Calculated properties

r2SCAN gives monoclinic lithium strontium hexafluoroaluminate (space group P21/c) a bulk modulus of 46 GPa.
r2SCAN gives orthorhombic Ac1 C2 Na1 O6 (space group Pmc21) a bulk modulus of 70 GPa.